{"formula": "Sb(0001) (R-3m)/LaSeF(0001) (P63/mmc) junction", "xc": "r2SCAN+rVV10", "shortest distance across [Å]": 3.18, "interface dipole [eV]": -0.55}
{"formula": "WSe2", "sg": "P-6m2", "xc": "r2SCAN+rVV10", "electron mass (in the ab plane) [m_e]": 0.64, "electron mass (along c) [m_e]": 0.60}
{"formula": "RbMgCrI6", "sg": "P312", "xc": "PBEsol", "remark": "doubtful: two programs disagree under PBEsol", "electron effective mass [electron masses]": 2.42}
{"formula": "Ca2Mg4Zn", "sg": "R-3m", "xc": "r2SCAN", "reflectance (450 nm) [%]": 76, "reflectance (550 nm) [%]": 73, "reflectance (633 nm) [%]": 78, "reflectance (650 nm) [%]": 78}